Simulation summary

At the r2SCAN level, tetragonal Nb7Au (P4/mmm) shows a cell volume V (8 atoms) of 143.3 Å³.
According to PBEsol, tetragonal ZrTiO4 (P-4m2) has a volume of the conventional unit cell of 62.21 Å³, a number of atoms in the cell of 6 and a volume per atom of 10.37 Å³.
According to r2SCAN, hexagonal Cu3Sn (P63/mmc) has a unit cell volume (8 atoms) of 112.3 Å³.
According to SOGGA, monoclinic ScIn2AlGaN5 (Cm) has a conventional cell volume of 263.4 Å³ and a number of formula units Z of 2.
At the r2SCAN level, cubic TiFeBe4 (F-43m) shows a cell volume V of 224.9 Å³ and a number of formula units Z of 4.
At the r2SCAN level, triclinic La4Ti26N39 (P1) shows a conventional cell volume of 857.7 Å³, a number of formula units Z of 1 and a volume per atom of 12.43 Å³.
At the r2SCAN level, Li3MoO3F3 (R3) shows a volume of the unit cell (hexagonal axes) of 302.9 Å³ and a number of atoms in the cell of 30.
According to PBEsol, cubic Cs3LiBr4 (Pm-3m) has a unit cell volume of 341.5 Å³, a number of formula units Z of 1 and a volume per atom of 42.69 Å³.
According to r2SCAN, Ti3CN2 (Immm) has a unit-cell volume of 116.7 Å³ and a number of atoms in the cell of 12.
At the HSE12s level, rhombohedral Ge3Si5 (R3m) shows a conventional cell volume (hexagonal axes) of 504.6 Å³, a number of formula units Z of 3 and a volume per atom of 21.02 Å³.
At the PBE level, RhSi (Pnma) shows a unit cell volume of 111.3 Å³, a number of atoms in the cell of 8 and a volume per atom of 13.91 Å³.
According to r2SCAN, orthorhombic PbCd2SnSe4 (Pmmm) has a volume of the unit cell (8 atoms) of 205.1 Å³.